Calculated properties

Calculations on Ca3Sn2O7 [Cmc21] with r2SCANh yield a unit-cell volume (Z = 4) of 620.6 Å³ and a volume per atom of 12.93 Å³.